{"formula": "TaSbO5", "sg": "Pm", "xc": "DFT (PBE)", "remark": "doubtful", "unit cell volume [Å³]": 101.6, "number of atoms in the cell": 7, "volume per atom [Å³]": 14.52}
{"formula": "In2Ga2N3As", "sg": "P3m1", "xc": "r2SCAN meta-GGA", "unit cell volume (Z = 1) [Å³]": 128.6, "volume per atom [Å³]": 16.07}
{"formula": "Li3SnGe2", "sg": "I41/a", "xc": "rev-vdW-DF2", "unit cell volume [Å³]": 1839, "number of formula units Z": 16}
{"formula": "MnGa4", "sg": "Im-3m", "xc": "r2SCAN meta-GGA", "unit cell volume (10 atoms) [Å³]": 173.1}
{"formula": "Ag2In2TeSe3", "sg": "C2", "xc": "r2SCAN meta-GGA", "unit cell volume [Å³]": 471.9, "number of formula units Z": 2, "volume per atom [Å³]": 29.50}
{"formula": "CaCd3Zn2O6", "sg": "P3m1", "xc": "MACE-MPA-0 (machine-learned potential)", "unit cell volume (24 atoms) [Å³]": 374.6}
{"formula": "SrCoP2O7", "sg": "P21/c", "xc": "r²SCAN+U", "unit cell volume [Å³]": 559.2, "number of atoms in the cell": 44}
{"formula": "ordered In0.8Al0.2P0.2As0.8", "sg": "Imm2", "xc": "SevenNet-0 (machine-learned potential)", "unit cell volume [Å³]": 550.3, "number of atoms in the cell": 20}